DFT results

TmCoGa<sub>5</sub> (No. 123) was studied in r2SCAN, where its PDOS(E<sub>F</sub>) of thulium 5d orbitals per eV per atom of Tm equals 0.28, its PDOS(E<sub>F</sub>) of cobalt 3d orbitals per eV per atom of Co equals 0.51, its PDOS(E<sub>F</sub>) of gallium 4s orbitals per eV per atom of Ga equals 0.031 and its PDOS(E<sub>F</sub>) of gallium 4p orbitals per eV per atom of Ga equals 0.16.
Within r2SCAN, Ta<sub>5</sub>Nb<sub>4</sub>Au (No. 123) is found to have a PDOS(E<sub>F</sub>) of tantalum 5d orbitals per eV per atom of Ta of 0.89, a PDOS(E<sub>F</sub>) of niobium 4d orbitals per eV per atom of Nb of 0.91 and a PDOS(E<sub>F</sub>) of gold 5d orbitals per eV per atom of Au of 0.15.
Within r2SCAN, SrCuGa (No. 198) is found to have a PDOS(E<sub>F</sub>) of strontium 4d orbitals per eV per atom of Sr of 0.27, a PDOS(E<sub>F</sub>) of copper 3d orbitals per eV per atom of Cu of 0.046, a PDOS(E<sub>F</sub>) of gallium 4s orbitals per eV per atom of Ga of 0.020 and a PDOS(E<sub>F</sub>) of gallium 4p orbitals per eV per atom of Ga of 0.32.
Within r2SCAN, AgAu8Zn6 (R-3) is found to have a PDOS(E<sub>F</sub>) of silver 4d orbitals per eV per atom of Ag of 0.034, a PDOS(E<sub>F</sub>) of gold 5d orbitals per eV per atom of Au of 0.064 and a PDOS(E<sub>F</sub>) of zinc 3d orbitals per eV per atom of Zn of 0.006.
CaPdPb (P-62m) was studied in r2SCAN, where its PDOS(E<sub>F</sub>) of calcium 3d orbitals per eV per atom of Ca equals 0.36, its PDOS(E<sub>F</sub>) of palladium 4d orbitals per eV per atom of Pd equals 0.16, its PDOS(E<sub>F</sub>) of lead 6s orbitals per eV per atom of Pb equals 0.025 and its PDOS(E<sub>F</sub>) of lead 6p orbitals per eV per atom of Pb equals 0.78.
Within r2SCAN, Sc<sub>4</sub>SnGeC (No. 63) is found to have a PDOS(E<sub>F</sub>) of scandium 3d orbitals per eV per atom of Sc of 0.10, a PDOS(E<sub>F</sub>) of tin 5s orbitals per eV per atom of Sn of 0.002, a PDOS(E<sub>F</sub>) of tin 5p orbitals per eV per atom of Sn of 0.033, a PDOS(E<sub>F</sub>) of germanium 4s orbitals per eV per atom of Ge of 0.002, a PDOS(E<sub>F</sub>) of germanium 4p orbitals per eV per atom of Ge of 0.035 and a PDOS(E<sub>F</sub>) of carbon 2p orbitals per eV per atom of C of 0.009.
Within r2SCAN, Pd<sub>4</sub>Se (No. 114) is found to have a PDOS(E<sub>F</sub>) of palladium 4d orbitals per eV per atom of Pd of 0.40 and a PDOS(E<sub>F</sub>) of selenium 4p orbitals per eV per atom of Se of 0.36.
Mn<sub>5</sub>Ga<sub>2</sub>Si (No. 139) was studied in r2SCAN, where its PDOS(E<sub>F</sub>) of manganese 3d orbitals per eV per atom of Mn equals 0.54, its PDOS(E<sub>F</sub>) of gallium 4s orbitals per eV per atom of Ga equals 0.018, its PDOS(E<sub>F</sub>) of gallium 4p orbitals per eV per atom of Ga equals 0.13 and its PDOS(E<sub>F</sub>) of silicon 3p orbitals per eV per atom of Si equals 0.19.
CuAuAl (No. 40) was studied in r2SCAN, where its PDOS(E<sub>F</sub>) of copper 3d orbitals per eV per atom of Cu equals 0.076, its PDOS(E<sub>F</sub>) of gold 5d orbitals per eV per atom of Au equals 0.063 and its PDOS(E<sub>F</sub>) of aluminum 3p orbitals per eV per atom of Al equals 0.29.
Y<sub>11</sub>Cu<sub>4</sub>In<sub>9</sub> (No. 65) was studied in r2SCAN, where its PDOS(E<sub>F</sub>) of yttrium 4d orbitals per eV per atom of Y equals 0.90, its PDOS(E<sub>F</sub>) of copper 3d orbitals per eV per atom of Cu equals 0.098, its PDOS(E<sub>F</sub>) of indium 5s orbitals per eV per atom of In equals 0.029 and its PDOS(E<sub>F</sub>) of indium 5p orbitals per eV per atom of In equals 0.32.
Within r2SCAN, Lu<sub>5</sub>Re<sub>2</sub>C<sub>7</sub> (No. 65) is found to have a PDOS(E<sub>F</sub>) of lutetium 5d orbitals per eV per atom of Lu of 0.19, a PDOS(E<sub>F</sub>) of lutetium 4f orbitals per eV per atom of Lu of 0.005, a PDOS(E<sub>F</sub>) of rhenium 5d orbitals per eV per atom of Re of 0.46 and a PDOS(E<sub>F</sub>) of carbon 2p orbitals per eV per atom of C of 0.097.
Ba<sub>5</sub>YSe<sub>6</sub> (No. 12) was studied in r2SCAN+rVV10, where its PDOS(E<sub>F</sub>) of barium 5d orbitals per eV per atom of Ba equals 0.40, its PDOS(E<sub>F</sub>) of yttrium 4d orbitals per eV per atom of Y equals 0.49 and its PDOS(E<sub>F</sub>) of selenium 4p orbitals per eV per atom of Se equals 0.025.
Within r2SCAN+rVV10, La<sub>6</sub>As<sub>3</sub>TeSe<sub>2</sub> (No. 12) is found to have a PDOS(E<sub>F</sub>) of selenium 4p orbitals per eV per atom of Se of 0.061.
Within r2SCAN, Pd<sub>6</sub>AlSe<sub>2</sub> (No. 107) is found to have a PDOS(E<sub>F</sub>) of palladium 4d orbitals per eV per atom of Pd of 0.39, a PDOS(E<sub>F</sub>) of aluminum 3p orbitals per eV per atom of Al of 0.11 and a PDOS(E<sub>F</sub>) of selenium 4p orbitals per eV per atom of Se of 0.63.
V<sub>2</sub>C (No. 164) was studied in r2SCAN, where its PDOS(E<sub>F</sub>) of vanadium 3d orbitals per eV per atom of V equals 0.51 and its PDOS(E<sub>F</sub>) of carbon 2p orbitals per eV per atom of C equals 0.014.
Within r2SCAN+rVV10, EuMg<sub>5</sub>Bi<sub>2</sub>Sb<sub>2</sub> (No. 164) is found to have a PDOS(E<sub>F</sub>) of europium 5d orbitals per eV per atom of Eu of 0.017, a PDOS(E<sub>F</sub>) of europium 4f orbitals per eV per atom of Eu of 0.47, a PDOS(E<sub>F</sub>) of bismuth 6s orbitals per eV per atom of Bi of 0.00, a PDOS(E<sub>F</sub>) of bismuth 6p orbitals per eV per atom of Bi of 0.005, a PDOS(E<sub>F</sub>) of antimony 5s orbitals per eV per atom of Sb of 0.00 and a PDOS(E<sub>F</sub>) of antimony 5p orbitals per eV per atom of Sb of 0.019.
Rh<sub>2</sub>CuGa (No. 123) was studied in r2SCAN, where its PDOS(E<sub>F</sub>) of rhodium 4d orbitals per eV per atom of Rh equals 1.57, its PDOS(E<sub>F</sub>) of copper 3d orbitals per eV per atom of Cu equals 0.90, its PDOS(E<sub>F</sub>) of gallium 4s orbitals per eV per atom of Ga equals 0.038 and its PDOS(E<sub>F</sub>) of gallium 4p orbitals per eV per atom of Ga equals 0.10.
Within r2SCAN, WMnRh2 (P4/mmm) is found to have a PDOS(E<sub>F</sub>) of tungsten 5d orbitals per eV per atom of W of 0.73, a PDOS(E<sub>F</sub>) of manganese 3d orbitals per eV per atom of Mn of 0.85 and a PDOS(E<sub>F</sub>) of rhodium 4d orbitals per eV per atom of Rh of 0.55.
Within r2SCAN, Hf<sub>5</sub>AuSb<sub>3</sub> (No. 193) is found to have a PDOS(E<sub>F</sub>) of hafnium 5d orbitals per eV per atom of Hf of 0.52, a PDOS(E<sub>F</sub>) of gold 5d orbitals per eV per atom of Au of 0.091, a PDOS(E<sub>F</sub>) of antimony 5s orbitals per eV per atom of Sb of 0.012 and a PDOS(E<sub>F</sub>) of antimony 5p orbitals per eV per atom of Sb of 0.076.
Within r2SCAN, Nb<sub>4</sub>CoP (No. 124) is found to have a PDOS(E<sub>F</sub>) of niobium 4d orbitals per eV per atom of Nb of 0.81, a PDOS(E<sub>F</sub>) of cobalt 3d orbitals per eV per atom of Co of 0.74 and a PDOS(E<sub>F</sub>) of phosphorus 3p orbitals per eV per atom of P of 0.056.
Pt<sub>6</sub>Si<sub>5</sub> (No. 11) was studied in r2SCAN, where its PDOS(E<sub>F</sub>) of platinum 5d orbitals per eV per atom of Pt equals 0.077 and its PDOS(E<sub>F</sub>) of silicon 3p orbitals per eV per atom of Si equals 0.12.
CoPtCu (No. 129) was studied in r2SCAN, where its PDOS(E<sub>F</sub>) of cobalt 3d orbitals per eV per atom of Co equals 0.76, its PDOS(E<sub>F</sub>) of platinum 5d orbitals per eV per atom of Pt equals 0.39 and its PDOS(E<sub>F</sub>) of copper 3d orbitals per eV per atom of Cu equals 0.13.
Ta<sub>2</sub>Zn<sub>3</sub>Al<sub>3</sub> (No. 47) was studied in r2SCAN, where its PDOS(E<sub>F</sub>) of tantalum 5d orbitals per eV per atom of Ta equals 0.73, its PDOS(E<sub>F</sub>) of zinc 3d orbitals per eV per atom of Zn equals 0.014 and its PDOS(E<sub>F</sub>) of aluminum 3p orbitals per eV per atom of Al equals 0.16.
KNiUS<sub>4</sub> (No. 11) was studied in r2SCAN, where its PDOS(E<sub>F</sub>) of nickel 3d orbitals per eV per atom of Ni equals 0.23, its PDOS(E<sub>F</sub>) of uranium 6d orbitals per eV per atom of U equals 0.033, its PDOS(E<sub>F</sub>) of uranium 5f orbitals per eV per atom of U equals 0.79 and its PDOS(E<sub>F</sub>) of sulfur 3p orbitals per eV per atom of S equals 0.072.